Calculated properties

* NaKRbP (P6_3mc): HSE06 unit cell volume (8 atoms) 259.5 Å³, volume per atom 32.44 Å³